First-principles data

Compound  Symmetry  Theory  Remark  Result
tetragonal Cl5 In1 Tl4  I4, #79  r2SCAN+rVV10  -  cell volume V (Z = 2) 617.2 Å³
cubic Ga1 N1 Zr3  Pm-3m, #221  r2SCAN  -  volume of the unit cell (5 atoms) 87.25 Å³
rhombohedral Al1 Ga3 Sr1 Y1  R3m, #160  r2SCAN  -  conventional cell volume (hexagonal axes) 376.5 Å³; number of atoms in the cell 18
trigonal Pt1 S1 Se1  P3m1, #156  HSE06+D3(BJ)  doubtful: it relaxed to a cell whose proportions differ from the given one's by over 8%  volume of the conventional unit cell 214.8 Å³; number of formula units Z 4
TiNI  P4/nmm  r2SCAN+rVV10  -  unit-cell volume 139.5 Å³; number of formula units Z 2
Cu3Au-type PtNi3  -  LDA  -  unit cell volume (4 atoms) 45.24 Å³; volume per atom 11.31 Å³
orthorhombic As8 Ga3 Sb5  Pmm2, #25  PBEsol  -  conventional cell volume 433.0 Å³; number of formula units Z 1
orthorhombic Al3 In3 Y2  Pmmm, #47  HSE06  -  conventional cell volume 174.4 Å³; number of formula units Z 1; volume per atom 21.81 Å³
Mg3BeS2Se2  R3m  PET-MAD-S 1.6 (machine-learned potential)  -  cell volume (hexagonal axes) 535.6 Å³; number of formula units Z 3; volume per atom 22.32 Å³
zinc gallate spinel  -  revTPSS  -  unit-cell volume 590.8 Å³; number of formula units Z 8; volume per atom 10.55 Å³
orthorhombic Li5 N4 Re1  Pmmn, #59  r2SCAN  -  volume of the unit cell 214.8 Å³; number of formula units Z 2
tetragonal Be1 N2 O1 Pb3  P4/mmm, #123  PBEsol  -  volume of the unit cell (Z = 1) 116.2 Å³; volume per atom 16.60 Å³
tetragonal Nb5 O10 Rb2 Zr2  I4/mmm, #139  r2SCAN  -  unit cell volume 570.0 Å³; number of atoms in the cell 38
trigonal As1 Ga2 Sb1  P3m1, #156  PBE  -  unit cell volume 107.6 Å³; number of atoms in the cell 4
monoclinic Cl10 Li4 Mn3  Cm, #8  r2SCAN+U+rVV10  -  volume of the conventional unit cell (Z = 8) 2822 Å³; volume per atom 20.75 Å³
orthorhombic Cd1 Hg1 S1 Te1  Pmm2, #25  PBE  -  cell volume V (4 atoms) 125.4 Å³
Mg2AuGe  P4/mmm  r2SCAN  -  conventional cell volume (Z = 1) 73.08 Å³
tetragonal S1 Se1 Si2 Zr2  P4mm, #99  PBEsol  -  conventional cell volume 104.3 Å³; number of atoms in the cell 6
cubic Al4 Cd1 Ir4 Mg3 Rh4  P-43m, #215  r2SCAN  -  unit cell volume 226.3 Å³; number of formula units Z 1
vanadium aluminum carbide MAX phase  -  PET-OMat-S (machine-learned potential)  -  volume of the conventional unit cell (8 atoms) 96.14 Å³
hexagonal Ba1 Pt1 Sn1  P6_3/mmc, #194  r2SCAN  -  unit-cell volume 181.6 Å³; number of atoms in the cell 6
monoclinic Li6 Mo1 O8 Si1  Pm, #6  PET-OMAD-S (machine-learned potential)  -  unit cell volume (16 atoms) 168.1 Å³
shandite Rh3Sn2S2  -  r2SCAN+rVV10  -  cell volume (hexagonal axes, Z = 3) 367.9 Å³
rhombohedral Co1 I1 La3 Si3  R3m, #160  r2SCAN  -  volume of the conventional unit cell (hexagonal axes, 24 atoms) 598.6 Å³
rhombohedral cobalt carbonate  R-3c, #167  r2SCANh  -  cell volume V (hexagonal axes, Z = 6) 277.2 Å³; volume per atom 9.240 Å³
orthorhombic Ag5 Cr1  Cmmm, #65  PET-OMat-S (machine-learned potential)  -  cell volume 211.1 Å³; number of formula units Z 2
rock salt yttrium arsenide  -  SevenNet-0 (machine-learned potential)  -  volume of the unit cell 199.6 Å³; number of atoms in the cell 8
NaCdGeAs2  P-1  r2SCAN  -  cell volume (Z = 4) 492.0 Å³
EuGe2-type strontium digermanide  -  rev-vdW-DF2  -  volume of the unit cell 76.11 Å³; number of atoms in the cell 3
tetragonal Ga2 La4 N1  I4/mmm, #139  LDA  -  cell volume (Z = 2) 373.1 Å³
rhombohedral Ba16 Cr1 Ge16 Si15  R3, #146  r2SCAN  -  unit cell volume (hexagonal axes) 3856 Å³; number of atoms in the cell 144
orthorhombic Hf1 O8 Ti1 W2  Cmmm, #65  LDA  -  volume of the unit cell 264.7 Å³; number of formula units Z 2